Sr4Ga6O12S in No. 217 was studied in r²SCAN, where its G_Hill equals 18.95 GPa, its E_Hill equals 52.86 GPa, its single-crystal elastic constant C11 equals 103.8 GPa, its single-crystal elastic constant C12 equals 73.26 GPa and its single-crystal elastic constant C44 equals 21.91 GPa.
Within r²SCAN, a neutral missing gallium atom (V_Ga) in TiPtGa in No. 194 (Ga-rich) is found to have a formation energy without structural relaxation of 2.69 eV and a net moment change of 1.7 μ_B.